First-principles data

HfMoGa₂ [No. 62]
functional: DFT-r2SCAN
mean interband ε2 from 800 to 2500 nm: 37

La2Ni3AgAs4 [P-4m2]
functional: DFT-r2SCAN
mean interband ε2 from 800 to 2500 nm: 27

PbLaPaO2 [I4mm]
functional: DFT-r2SCAN
mean interband ε2 from 800 to 2500 nm: 12

Sc₄CoIn₃ [No. 123]
functional: DFT-r2SCAN
mean interband ε2 from 800 to 2500 nm: 25

BaMgIrGa₂ [No. 123]
functional: DFT-r2SCAN
mean interband ε2 from 800 to 2500 nm: 7.2